GGA-PBEsol run on W-Ir-Co compound WIrCo2 in Amm2, orthorhombic (remark: another spin order may be lower) finished: total spin moment = 0.64 μB/formula unit
r²SCAN run on potassium gold germanide (K3AuGe4) in Pmmn, orthorhombic finished: magnetic moment = 0.00 μB per formula unit
r²SCAN run on Sc-Al compound Sc5Al in Cmcm, orthorhombic (remark: the magnetic order is undecided) finished: net magnetic moment per formula unit = 2.73 μB
r²SCAN run on Li2As7Te12 in C2/m, monoclinic finished: net moment = 0.00 μB per formula unit
r²SCAN run on zirconium nickel antimonide (ZrNiSb) in Pnma, orthorhombic finished: total magnetic moment = 0.00 μB per formula unit
HISS run on schneiderhöhnite (Fe4As5O13) (remark: not the ground state) finished: magnetic moment = 19.00 μB per formula unit
r²SCAN run on ytterbium palladium fluoride (YbPdF4) in I4/mcm, tetragonal finished: magnetic moment = 0.00 μB per formula unit
r²SCAN run on Nb-Hg compound Nb3Hg in Pm-3n, cubic (remark: the magnetic order is undecided) finished: total spin moment per formula unit = 0.8 μB
r²SCAN run on potassium silver fluoride (K2AgF5) in C2/c, monoclinic finished: net moment = 0.00 μB per formula unit
r²SCAN+rVV10 run on AgAl3Sb2Te2 in P-4m2, tetragonal finished: net moment per formula unit = 0.00 μB
HSE12 run on GdSbO4 in I41/a (remark: other calculations of this phase find no net moment) finished: magnetic moment = 7.00 μB per formula unit
GGA-PBE run on Mg2Nb4O7 in P4/mmm finished: magnetic moment = 0.00 μB/formula unit